compound & symmetry & functional & result \\
\hline
SrCuZn$_2$ & R3m & DFT-r2SCAN & strontium 4d density of states at the Fermi energy per eV per strontium atom 0.67; copper 3d density of states at the Fermi energy per eV per copper atom 0.087; zinc 3d density of states at the Fermi energy per eV per zinc atom 0.008 \\
BaRhCuZn & R3m & DFT-r2SCAN & barium 5d density of states at the Fermi energy per eV per barium atom 0.51; rhodium 4d density of states at the Fermi energy per eV per rhodium atom 0.58; copper 3d density of states at the Fermi energy per eV per copper atom 0.11; zinc 3d density of states at the Fermi energy per eV per zinc atom 0.016 \\
Ta7Nb2 & P-3m1 & DFT-r2SCAN & tantalum 5d density of states at the Fermi energy per eV per tantalum atom 1.05; niobium 4d density of states at the Fermi energy per eV per niobium atom 1.02 \\
Nb2InC & R-3m & DFT-r2SCAN & niobium 4d density of states at the Fermi energy per eV per niobium atom 0.69; indium 5s density of states at the Fermi energy per eV per indium atom 0.087; indium 5p density of states at the Fermi energy per eV per indium atom 0.18; carbon 2p density of states at the Fermi energy per eV per carbon atom 0.093 \\
Mg$_5$Al$_2$Sn & I4/mcm & DFT-r2SCAN & aluminum 3p density of states at the Fermi energy per eV per aluminum atom 0.70; tin 5s density of states at the Fermi energy per eV per tin atom 0.056; tin 5p density of states at the Fermi energy per eV per tin atom 0.49 \\
Ba6IrPd2 & Pnnm & DFT-r2SCAN & barium 5d density of states at the Fermi energy per eV per barium atom 0.62; iridium 5d density of states at the Fermi energy per eV per iridium atom 0.097; palladium 4d density of states at the Fermi energy per eV per palladium atom 0.033 \\
In$_4$Bi$_3$ & R-3 & r2SCAN+rVV10 & indium 5s density of states at the Fermi energy per eV per indium atom 0.14; indium 5p density of states at the Fermi energy per eV per indium atom 0.22; bismuth 6s density of states at the Fermi energy per eV per bismuth atom 0.034; bismuth 6p density of states at the Fermi energy per eV per bismuth atom 0.48 \\
Ni$_4$ZnSb & C2/m & DFT-r2SCAN & nickel 3d density of states at the Fermi energy per eV per nickel atom 0.70; zinc 3d density of states at the Fermi energy per eV per zinc atom 0.014; antimony 5s density of states at the Fermi energy per eV per antimony atom 0.060; antimony 5p density of states at the Fermi energy per eV per antimony atom 0.36 \\
Ca$_2$IrCu$_3$Ga$_4$ & P-4m2 & DFT-r2SCAN & calcium 3d density of states at the Fermi energy per eV per calcium atom 0.33; iridium 5d density of states at the Fermi energy per eV per iridium atom 0.44; copper 3d density of states at the Fermi energy per eV per copper atom 0.098; gallium 4s density of states at the Fermi energy per eV per gallium atom 0.038; gallium 4p density of states at the Fermi energy per eV per gallium atom 0.41 \\
Sc2Ru5ZnSi2 & P4/mbm & DFT-r2SCAN & scandium 3d density of states at the Fermi energy per eV per scandium atom 0.33; ruthenium 4d density of states at the Fermi energy per eV per ruthenium atom 0.81; zinc 3d density of states at the Fermi energy per eV per zinc atom 0.037; silicon 3p density of states at the Fermi energy per eV per silicon atom 0.12 \\
Mg2Zn & P6222 & DFT-r2SCAN & zinc 3d density of states at the Fermi energy per eV per zinc atom 0.006 \\
CoInSn$_2$Te & P4/mmm & r2SCAN+rVV10 & cobalt 3d density of states at the Fermi energy per eV per cobalt atom 0.29; indium 5s density of states at the Fermi energy per eV per indium atom 0.012; indium 5p density of states at the Fermi energy per eV per indium atom 0.057; tin 5s density of states at the Fermi energy per eV per tin atom 0.031; tin 5p density of states at the Fermi energy per eV per tin atom 0.045; tellurium 5s density of states at the Fermi energy per eV per tellurium atom 0.004 \\
AcAg$_2$ & P6/mmm & DFT-r2SCAN & actinium 6d density of states at the Fermi energy per eV per actinium atom 0.94; actinium 5f density of states at the Fermi energy per eV per actinium atom 0.15; silver 4d density of states at the Fermi energy per eV per silver atom 0.033 \\
Ti$_6$RuZn$_5$ & Cmmm & DFT-r2SCAN & titanium 3d density of states at the Fermi energy per eV per titanium atom 0.37; ruthenium 4d density of states at the Fermi energy per eV per ruthenium atom 0.075; zinc 3d density of states at the Fermi energy per eV per zinc atom 0.005 \\
MgZr2Al & P4/mmm & DFT-r2SCAN & zirconium 4d density of states at the Fermi energy per eV per zirconium atom 1.43; aluminum 3p density of states at the Fermi energy per eV per aluminum atom 0.26 \\
SmMn$_6$Sn$_6$ & P6/mmm & DFT-r2SCAN & samarium 5d density of states at the Fermi energy per eV per samarium atom 0.68; manganese 3d density of states at the Fermi energy per eV per manganese atom 0.63; tin 5s density of states at the Fermi energy per eV per tin atom 0.057; tin 5p density of states at the Fermi energy per eV per tin atom 0.28 \\